Computed values

[DFT (r2SCAN)] Ca2AgSi (space group Fm-3m, No. 225): states at the Fermi level per eV per atom of its element (Ca 3d) = 0.41, states at the Fermi level per eV per atom of its element (Ag 4d) = 0.050, states at the Fermi level per eV per atom of its element (Si 3p) = 0.74
[DFT (r2SCAN)] La6PdCu (space group I4/mmm, No. 139): states at the Fermi level per eV per atom of its element (La 5d) = 0.99, states at the Fermi level per eV per atom of its element (La 4f) = 0.11, states at the Fermi level per eV per atom of its element (Pd 4d) = 0.24, states at the Fermi level per eV per atom of its element (Cu 3d) = 0.12
[DFT (r2SCAN)] Ru2CrGe (space group P4/mmm): states at the Fermi level per eV per atom of its element (Ru 4d) = 0.25, states at the Fermi level per eV per atom of its element (Cr 3d) = 0.52, states at the Fermi level per eV per atom of its element (Ge 4s) = 0.016, states at the Fermi level per eV per atom of its element (Ge 4p) = 0.018
[DFT (r2SCAN)] Ba4GaSi3 (space group Pmm2, No. 25): states at the Fermi level per eV per atom of its element (Ba 5d) = 0.40, states at the Fermi level per eV per atom of its element (Ga 4s) = 0.017, states at the Fermi level per eV per atom of its element (Ga 4p) = 0.67, states at the Fermi level per eV per atom of its element (Si 3p) = 0.12
[DFT (r2SCAN)] VCuGe2 (space group P4/nmm, No. 129): states at the Fermi level per eV per atom of its element (V 3d) = 1.05, states at the Fermi level per eV per atom of its element (Cu 3d) = 0.029, states at the Fermi level per eV per atom of its element (Ge 4s) = 0.004, states at the Fermi level per eV per atom of its element (Ge 4p) = 0.040
[DFT (r2SCAN)] Ga5AlSn (space group P4/mmm, No. 123): states at the Fermi level per eV per atom of its element (Ga 4s) = 0.12, states at the Fermi level per eV per atom of its element (Ga 4p) = 0.24, states at the Fermi level per eV per atom of its element (Al 3p) = 0.21, states at the Fermi level per eV per atom of its element (Sn 5s) = 0.072, states at the Fermi level per eV per atom of its element (Sn 5p) = 0.38
[DFT (r2SCAN)] Ba3AgAu3 (space group Imm2, No. 44): states at the Fermi level per eV per atom of its element (Ba 5d) = 0.89, states at the Fermi level per eV per atom of its element (Ag 4d) = 0.026, states at the Fermi level per eV per atom of its element (Au 5d) = 0.039